Simulation summary

Q: What does r²SCAN give for a neutral Cu vacancy (site 6 of 7) in orthorhombic ZnCu₁₄Mn (space group Amm2, orthorhombic) (48-atom cell, from the pure elements)?
A: The formation energy is 1.25 eV.

Q: What does r2SCAN+U give for Mn5Sn(PO4)6 (space group P1)?
A: The magnetisation μ_0M is 0.13 T.

Task: estimate the PBEsol+DMFT result for ScCo2Sn (space group Fm-3m) (+3% biaxial strain in the (001) plane, other dimensions held).
Answer: largest long-lived d-shell local moment in the paramagnetic state 0.556 Bohr magnetons, maximum equal-time d-shell moment 1.469 Bohr magnetons and quasi-particle mass in units of the bare band mass 2.233

Task: estimate the SevenNet-l3i5 (machine-learned potential) result for SrPd2In (space group Pmmn).
Answer: incompressibility 46 GPa